DFT results

DFT (r2SCAN) gives Rh₃In₂Se₂ [R-3m, No. 166] a Rh 4d orbital occupancy per atom of 8.3, a band center ε_4d − EF of occupied Rh states of -2.41 eV, an In 5s orbital occupancy per atom of 1.2, a band center ε_5s − EF of occupied In states of -5.52 eV, an In 5p orbital occupancy per atom of 1.7 and a band center ε_5p − EF of occupied In states of -3.43 eV. r²SCAN+rVV10 predicts that CrMoSe₄ [P-6m2, No. 187] has a Cr 3d orbital occupancy per atom of 5.0, a band center ε_3d − EF of occupied Cr states of -2.39 eV, a Mo 4d orbital occupancy per atom of 5.2, a band center ε_4d − EF of occupied Mo states of -2.79 eV, a Se 4p orbital occupancy per atom of 4.3 and a band center ε_4p − EF of occupied Se states of -3.25 eV.